DFT results

Task: estimate the DFT-PBEsol result for Mg4TeSe3 (P-43m).
Answer: unit cell volume 222.9 Å³ and number of formula units Z 1